Q: What does PBE give for CdCl2-type nickel(II) chloride (remark: in its own antiferromagnetic order)?
A: The total spin moment per formula unit is 0.00 μB.

Q: What does vdW-DF2 give for B2 NiMn [Pm-3m]?
A: The total magnetic moment is 4.30 μB/formula unit.

Task: estimate the r2SCAN result for Zr<sub>3</sub>SnB<sub>5</sub> [P-3m1].
Answer: net magnetisation per formula unit 0.00 Bohr magnetons

Task: estimate the HSE06 result for AgMnSe<sub>2</sub> [R3m].
Answer: total spin moment 4.0 μB per formula unit

Task: estimate the PBE result for FeMg2TaO6 [Fm-3m] (remark: another spin order may be lower).
Answer: magnetic moment per formula unit 1.01 μB

Q: What does r2SCAN give for Th<sub>3</sub>In [Pm-3m]?
A: The net moment is 0.00 μB/formula unit.

Q: What does r2SCAN give for Nb<sub>5</sub>TcO<sub>15</sub> [Cc]?
A: The net magnetic moment is 0.00 μB per formula unit.

Q: What does r2SCAN give for Co<sub>6</sub>ZnGa [Fm-3m]?
A: The net magnetic moment is 10.4 μB per formula unit.

Q: What does r2SCAN give for Al<sub>2</sub>WO<sub>6</sub> [Pbcn]?
A: The net magnetic moment is 0.00 μB/formula unit.

Task: estimate the r²SCAN+rVV10 result for Mg<sub>2</sub>NiP<sub>2</sub> [P6<sub>3</sub>/mmc].
Answer: total magnetic moment per formula unit 0.4 μB

Task: estimate the vdW-DF-C09 result for Cr<sub>4</sub>CuTe<sub>8</sub> [F-43m] (remark: another spin order may be lower).
Answer: M<sub>tot</sub> 10.47 μB per formula unit

Q: What does r2SCAN give for La<sub>2</sub>Rh<sub>4</sub>FeSb<sub>3</sub> [P-4m2] (remark: another spin order may be lower)?
A: The M<sub>tot</sub> is 2.81 μB per formula unit.

Q: What does r2SCAN give for BaZn2Ga2 [I4/mmm]?
A: The magnetic moment per formula unit is 0.00 μB.

Q: What does r2SCAN give for MnCd<sub>5</sub>In [P1]?
A: The magnetic moment is 0.00 μB per formula unit.

Task: estimate the r2SCAN result for Ra2SrRhO6 [Fm-3m].
Answer: total spin moment per formula unit 0.00 μB

Q: What does r²SCAN+U give for CsBa<sub>2</sub>Mn<sub>2</sub>F<sub>11</sub> [I4/mmm]?
A: The magnetic moment is 0.00 μB per formula unit.

Task: estimate the r2SCAN result for BaCu2Si2O7 [Pnma].
Answer: total spin moment 0.00 μB per formula unit

Q: What does r2SCAN give for LuInO<sub>3</sub> [R-3]?
A: The magnetic moment per formula unit is 0.00 μB.

Q: What does r2SCAN give for LiNdBi<sub>6</sub> [Fm-3m] (remark: 4f moments left out)?
A: The magnetic moment is 0.00 μB per formula unit.

Q: What does r2SCAN give for K3Mg2US6 [C2/m]?
A: The net moment per formula unit is 1.00 μB.

Q: What does r²SCAN+rVV10 give for TiNb<sub>2</sub>O [C2]?
A: The total spin moment per formula unit is 0.00 μB.

Q: What does PBEsol give for rhombohedral neodymium tin antimonide NdSn4Sb4 [R-3m] (remark: 4f moments left out)?
A: The magnetic moment is 0.00 μB per formula unit.

Task: estimate the r²SCAN+rVV10 result for Cs<sub>2</sub>GeCl<sub>4</sub> [Pnma].
Answer: total spin moment 0.00 μB per formula unit

Q: What does rev-vdW-DF2 give for Ca2HgBr6 [Pnnm]?
A: The total spin moment is 0.00 μB/formula unit.

Task: estimate the OFR2 result for Ni<sub>3</sub>Se<sub>8</sub> [R-3].
Answer: magnetic moment per formula unit 0.70 μB

Task: estimate the r2SCAN result for CaFeSi [P4/nmm].
Answer: magnetic moment 0.00 μB/formula unit

Q: What does r²SCAN+SOC give for TaMnNi<sub>5</sub>Rh [Pmmm] (remark: another spin order may be lower)?
A: The magnetic moment per formula unit is 5.35 μB.

Task: estimate the PBE result for PrFe<sub>2</sub>SiC [Cmcm] (remark: 4f moments left out).
Answer: net magnetic moment 0.00 μB/formula unit

Task: estimate the r2SCAN result for Co<sub>2</sub>FeS<sub>4</sub> [Fd-3m].
Answer: total spin moment 0.00 μB/formula unit

Task: estimate the rSCAN result for Mn<sub>3</sub>Pb [P4mm].
Answer: magnetic moment 0.00 μB/formula unit

Q: What does HSE06 give for antiperovskite Sr3SbN [Pm-3m]?
A: The magnetic moment is 0.00 μB per formula unit.

Q: What does r2SCAN give for FeCo<sub>3</sub>BeB [C2]?
A: The magnetic moment is 7.01 μB/formula unit.